Computed values

| formula | space group | system | theory | result |
|---|---|---|---|---|
| InTl₃F₆ | Fm3̄m, cubic | - | r2SCAN | In-site Vzz 0.00 ×10²¹ V/m²; F-site Vzz 6.17 ×10²¹ V/m²; quadrupole asymmetry parameter for fluorine 0.00 |
| Fm-3m CeO2(110) on P-4m2 Ga2AsP(100) [zincblende (110)] | - | - | r²SCAN+rVV10 | W_sep 1.56 J m-2; shortest distance across the interface 1.90 Å; interface dipole -1.84 eV |
| Nb₂.₂₅Ti₀.₇₅Se₄ | P6₃/m, hexagonal | random alloy | r2SCAN | mean nearest-neighbour Nb–Nb distance 2.88 Å; average first-neighbour Nb–Ti interatomic distance 3.05 Å; average first-neighbour Nb–Se interatomic distance 2.67 Å; mean nearest-neighbour Ti–Ti distance 3.16 Å; average first-neighbour Ti–Se interatomic distance 2.62 Å |
| Rh₃Ba₂O₈ | C2/m, monoclinic | - | r2SCAN | maximum spin moment within an atomic sphere 0.37 μ_B |